| Compound | Space group | measured | Theory | Remark | Magnetic moment [μB/atom] |
|---|---|---|---|---|---|
| CaIn$_{2}$Te$_{4}$ | I$\bar{4}$2m | - | r2SCAN+rVV10 | - | 0.00 |
| Mn$_{2}$WN$_{4}$ | Fd$\bar{3}$m | - | r2SCAN | - | 1.12 |
| Cs$_{2}$Sn$_{2}$O$_{3}$ | Pm$\bar{3}$m | - | r2SCAN+rVV10 | - | 0.00 |
| Ca2VO4 | Cmce | - | r2SCAN | the magnetic order is undecided | 0.14 |
| Sr$_{3}$(BO$_{3}$)$_{2}$ (strontium orthoborate) | R$\bar{3}$c | - | r2SCAN+rVV10 | - | 0.00 |
| OsNbO2(PO4)2 | P-1 | - | r2SCAN | - | 0.00 |
| Pd2Se3 | Pmmn | - | r2SCAN+rVV10 | - | 0.00 |
| Hf$_{2}$ICl$_{5}$ | Amm2 | - | r2SCAN+rVV10 | - | 0.00 |
| Ag$_{2}$SnSbSe$_{4}$ | R$\bar{3}$m | - | r2SCAN | - | 0.00 |
| Pb4SeBr6 | Cm | - | r2SCAN | - | 0.00 |
| AlFeO$_{3}$ | R3c | AlFeO3 (orthorhombic, Pna21): saturation moment per atom 0.08 μB (powder, approximate, spontaneous magnetization per Fe) | HSE06 | not the ground state | 1.00 |
| Cd2SI2 | P3m1 | - | r2SCAN+D3 | - | 0.00 |
| CaCo2 | Fd-3m | - | r2SCAN | - | 0.94 |
| ScRhAs | P$\bar{6}$2m | - | r2SCAN | - | 0.00 |
| LiHfCuP$_{2}$ | P3m1 | - | r2SCAN | - | 0.00 |
| YHTe | P$\bar{6}$m2 | - | HSE06 | - | 0.00 |
| Hg4SeF6 | Fd-3m | - | r2SCAN | - | 0.00 |
| AgTh$_{3}$AsO$_{5}$ | P4/nmm | - | r2SCAN | - | 0.00 |
| NdPt$_{4}$B | P6/mmm | - | r2SCAN+rVV10 | 4f moments left out | 0.00 |
| CePt$_{3}$ | Pm$\bar{3}$m | - | PBE | - | 0.00 |
| matlockite-type strontium chlorofluoride | - | - | PBE | - | 0.00 |
| BeCN2 | Cmc21 | - | r2SCAN | - | 0.00 |
| Cs$_{2}$Sr$_{8}$S$_{9}$ | R$\bar{3}$m | - | r2SCAN | - | 0.00 |
| TlAlI$_{4}$ | P2$_{1}$ | - | PBE | - | 0.00 |
| CsLuS$_{2}$ | P6$_{3}$/mmc | - | PBE | - | 0.00 |
| ThCO | C2/m | - | PBE | - | 0.00 |
| LuCo$_{4}$B$_{4}$ | P4$_{2}$/nmc | - | r2SCAN | - | 0.00 |
| ZrVF6 | Fm-3m | - | HSE06 | - | 0.00 |
| TiIrCoAl | P4mm | - | PBE | doubtful | 0.26 |
| ThMnSnN | P2$_{1}$/m | - | r2SCAN+rVV10 | - | 0.00 |
| RbAuCl$_{3}$ | C2/m | - | HSEsol | - | 0.00 |
| BeUO4 | Cmcm | - | r2SCAN | - | 0.00 |